With PET-OMat-S (machine-learned potential), we obtain for tetragonal Np2Rh2In intermetallic in P4/mbm a volume of the conventional unit cell of 208.8 Å³ and a number of atoms in the cell of 10.

With PET-OMat-S (machine-learned potential), we obtain for Ti2MoAl8Ni in P3m1 a cell volume V of 182.2 Å³ and a number of formula units Z of 1.

With r²SCAN, we obtain for cubic Zr6Fe14Co8Zn intermetallic in Fm-3m a conventional cell volume (Z = 4) of 1596 Å³.

Calculations on Ru2Ir2Cu3Al7 in P4mm with GGA-PBE yield a volume of the conventional unit cell (14 atoms) of 189.1 Å³.

With GGA-PBEsol, we obtain for cubic cesium zinc antimonide (CsZnSb) in F-43m a volume of the conventional unit cell (Z = 4) of 396.4 Å³ and a volume per atom of 33.04 Å³.

With LDA, we obtain for TaPd2Ni in I4/mmm a conventional cell volume (8 atoms) of 108.9 Å³.

With HSE06, we obtain for pyrochlore Ge2O7Sm2 a cell volume of 1014 Å³ and a number of atoms in the cell of 88.

With LDA, we obtain for MgCdZn4O6 in Cmmm a unit cell volume (24 atoms) of 237.1 Å³ and a volume per atom of 9.879 Å³.

With LDA, we obtain for cubic HfIrCuIn intermetallic in F-43m a unit-cell volume (Z = 4) of 256.1 Å³.

With optB88-vdW, we obtain for trigonal C2Pb2TiZr3 in P3m1 a unit cell volume of 144.1 Å³ and a number of atoms in the cell of 8.

Calculations on tetragonal barium strontium tin oxide (Ba2SrSnO) in P4/mmm with HISS yield a volume of the unit cell of 153.5 Å³ and a number of atoms in the cell of 5.

With r2SCAN+rVV10, we obtain for NaCl-type AlSb a unit cell volume (8 atoms) of 186.1 Å³.

With GGA-PBEsol, we obtain for omeiite (As2Os) a volume of the conventional unit cell (Z = 2) of 101.2 Å³.

With SevenNet-0 (machine-learned potential), we obtain for B19 IrW a unit cell volume (Z = 2) of 60.85 Å³.

With GGA-PBEsol, we obtain for zinc-blende SZn in F-43m a volume of the unit cell (8 atoms) of 153.2 Å³.

With EAM (force field), we obtain for orthorhombic TaW2 intermetallic in Fmmm a conventional cell volume (12 atoms) of 197.4 Å³ and a volume per atom of 16.45 Å³.